Simulation summary

At the r²SCAN+rVV10 level, Si3N4(10-10) [P31c] deposited on SnO2(100) [P42/mnm] shows a shortest interatomic distance across the interface of 1.63 Å and an interfacial dipole of 2.18 eV. According to r²SCAN+rVV10, Tb(0001) [P63/mmc] deposited on SnO2(100) [P42/mnm] has a shortest interatomic distance across the interface of 2.14 Å and an interfacial dipole of -2.37 eV.